* Ir4PtIn5 in P4/mmm: DFT-r2SCAN N_5d(EF) of Pt in states/(eV·Pt atom) 0.27, N_5d(EF) of Ir in states/(eV·Ir atom) 0.37, N_5s(EF) of In in states/(eV·In atom) 0.022, N_5p(EF) of In in states/(eV·In atom) 0.14
* NiAgB2Cl8 in P-3m1: DFT-r2SCAN total magnetic moment per atom 0.08 μ_B/atom
* Sc2SiTe in I41/amd, (100) surface: r2SCAN+rVV10 work function 4.25 eV
* Ag2GeO3 in P212121, As_Ge defect, in equilibrium with the competing phases the host would decompose into: r2SCAN with HSE06 band edges defect formation energy ΔHD,q (q = 0, EF = EV) 1.07 eV
* MgMo2O2(PO4)2 in P-1: r2SCAN+U C24 0.4 GPa, C25 23.4 GPa, C26 22.6 GPa, C34 21.6 GPa, C35 -21.3 GPa, C36 7.8 GPa
* C12H12N2O3 in P-1: r2SCAN+rVV10 average net Bader charge per C atom 0.17 e, average net Bader charge per H atom 0.10 e, average net Bader charge per O atom -0.75 e, average net Bader charge per N atom -0.49 e
* TaW4 in I4/m: DFT-r2SCAN CIE 1976 lightness 79, CIE 1976 a* coordinate 2, CIE b* 3, C*ab 4
* ordered Ge0.25Si0.75 in P-4m2, P = 1.5 GPa: DFT-PBEsol relative change in volume ΔV/V0 -1.631 %
* Hf2MoAl in P4/mmm: DFT-r2SCAN worst-axis resistivity scaling figure of merit ρ0 × λ 21.8 ×10⁻¹⁶ Ω m²
* CaLa2Ag6 in P6/mmm: DFT-r2SCAN ε″ (interband, 3 eV) 5.7, ε″ (interband, 5 eV) 5.1
* NiRu3Sb8 in P2/m: DFT-r2SCAN net μ_spin (SOC) 0.57 μB per formula unit
* SrCa3Ge2 in Pmc21, N on Ge's site, site 2b at 0.5 0.15 0.28, in the growth that favours it most: r2SCAN with HSE06 band edges E_form (EF at midgap) 1.38 eV